* L12 TiPd3 (Pm-3m): GGA-PBEsol unit-cell volume (4 atoms) 57.84 Å³, volume per atom 14.46 Å³
* K2NaLiTe2 (P-4m2): PET-OMat-S (machine-learned potential) unit cell volume 200.1 Å³, number of formula units Z 1
* Heusler YCu2In (Fm-3m): GGA-PBE unit cell volume 296.9 Å³, number of formula units Z 4
* Li4TeI2 (P-3m1): r2SCAN+rVV10 volume of the conventional unit cell 195.4 Å³, number of formula units Z 1
* Fe5Co2Li5O12 (C2): PBE+U unit cell volume 450.2 Å³, number of atoms in the cell 48
* Zn2CaSi2 (I4/mmm): r²SCAN unit-cell volume 178.9 Å³, number of atoms in the cell 10
* Sn2Ru2Th (I4/mmm): r²SCAN volume of the conventional unit cell (Z = 2) 215.9 Å³
* AlGa3Sb4 (Cm): SevenNet-0+D3(BJ) (machine-learned potential) volume of the conventional unit cell 462.5 Å³, number of formula units Z 2
* Sc2CBi (P6_3/mmc): r²SCAN cell volume V 150.5 Å³, number of formula units Z 2
* Fe6Mn6Nd2P7 (P-6): GGA-PBE conventional cell volume (21 atoms) 268.8 Å³, volume per atom 12.80 Å³
* In2Ca2I3Cl3 (Cm): SevenNet-l3i5 (machine-learned potential) volume of the conventional unit cell (20 atoms) 724.1 Å³, volume per atom 36.20 Å³
* Cr2GdSi2 (I4/mmm): r²SCAN (remark: doubtful) volume of the conventional unit cell (10 atoms) 176.0 Å³
* Ta2CSeS (P321): r2SCAN+rVV10 unit cell volume 1189 Å³, number of atoms in the cell 70
* Ga3In (Cmcm): r²SCAN cell volume V 326.1 Å³, number of formula units Z 4
* SrGeN2 (P2_1/c): r²SCAN volume of the conventional unit cell (16 atoms) 243.4 Å³
* Ir3La2Ge5 (Ibam): r²SCAN volume of the unit cell 758.0 Å³, number of formula units Z 4